| Compound | Space group | Theory | Remark | Result |
|---|---|---|---|---|
| Pt9GaSn2 | P4/mmm | r²SCAN | - | unscreened plasma energy of the conduction electrons 2.34 eV; minimum principal-axis bare plasma energy ħω_p,min 2.10 eV; position of the lowest plasmon resonance 22.64 eV; percentage of solar radiation absorbed by an opaque slab 41 %; visible transmittance T_vis at a film thickness of 10 nm 10 %; width of the hyperbolic frequency range 0.00 eV |
| BaSrZnTe3 | Pnma | r2SCAN+rVV10 | - | 5p orbital population per Te atom (occupied states) 5.3; DOS-weighted average of E − E_VBM over occupied Te 5p states -1.60 eV |
| orthorhombic Cu2ZnSiS4 | - | r²SCAN | - | vibrational free energy F_vib at T = 50 K 44 meV per atom; vibrational free energy F_vib at T = 100 K 41 meV per atom; vibrational free energy F_vib at T = 200 K 26 meV per atom; vibrational free energy F_vib at T = 298 K 2 meV per atom; vibrational free energy F_vib at T = 600 K -113 meV per atom; vibrational free energy F_vib at T = 1000 K -324 meV per atom |
| Ge2SSe | I-42d | r²SCAN | - | wavenumber of the lowest-lying optical phonon at the Brillouin zone centre (negative if imaginary) -156.6 cm⁻¹ |
| Ba2NiIrIn4 | Amm2 | r²SCAN | - | width of the hyperbolic frequency range 0.00 eV; interband ε2 averaged over 800–2500 nm 35 |
| RuPt | P4/nmm | MACE-MPA-0 (machine-learned potential) | - | wavenumber of the lowest-lying optical phonon at the Brillouin zone centre (negative if imaginary) 84.75 cm⁻¹ |
| C9H10 | P21/c | r2SCAN+rVV10 | - | energy above hull (E_hull) 142 meV per atom; cohesion energy 4.91 eV/atom; crystal density 1.20 g/cc |
| β-BaCu4S3(010) on rhombohedral RbTmO2(10-14) | - | r2SCAN+rVV10 with HSE06 band edges | 4f levels left out | VBO (film − the substrate) 1.71 eV; CBO (film − the substrate) -2.54 eV |